DFT results

| formula | space group | theory | result |
|---|---|---|---|
| Mg<sub>3</sub>ZnO<sub>4</sub> | R-3m | optB88-vdW | unit-cell volume (hexagonal axes, 24 atoms) 234.5 Å³ |
| KVTeO4 | P63 | PBE+U | unit cell volume 265.6 Å³; number of formula units Z 2; volume per atom 18.97 Å³ |
| Al<sub>5</sub>Ga<sub>3</sub>P<sub>4</sub>As<sub>4</sub> | Cm | PET-OMAD-S (machine-learned potential) | cell volume 704.4 Å³; number of atoms in the cell 32 |
| Co<sub>7</sub>Ge | Fm-3m | SevenNet-l3i5 (machine-learned potential) | unit-cell volume 357.1 Å³; number of formula units Z 4 |